RbAgPuTe$_{2}$S (P2$_{1}$/m, monoclinic) by r2SCAN+rVV10 => unit-cell volume 375.6 Å³, number of atoms in the cell 12, volume per atom 31.30 Å³